Calculated properties

tetragonal Ni2SO [#123] | PET-MAD-S 1.6 (machine-learned potential) | unit cell volume (4 atoms) 43.38 Å³
hexagonal TaSn [#194] | vdW-DF-cx | cell volume 108.2 Å³ | number of atoms in the cell 4
cubic CoAg3 [#221] | GGA-PBEsol (remark: not the ground state) | unit cell volume 60.96 Å³ | number of formula units Z 1 | volume per atom 15.24 Å³
trigonal Sn3Bi2Se6 [#162] | r²SCAN | unit cell volume (Z = 1) 326.3 Å³ | volume per atom 29.66 Å³
hexagonal Ta2ZrN3 [#194] | GGA-PBEsol | conventional cell volume (12 atoms) 133.0 Å³ | volume per atom 11.08 Å³
rhombohedral Hf8SiC3 [#166] | SevenNet-l3i5 (machine-learned potential) | unit cell volume (hexagonal axes, 36 atoms) 660.8 Å³
rock-salt strontium monotelluride | GGA-PBE | cell volume V 301.3 Å³ | number of formula units Z 4
Na3ScF2Cl4 [I4/mmm] | PET-MAD-S 1.6 (machine-learned potential) | cell volume (Z = 2) 592.9 Å³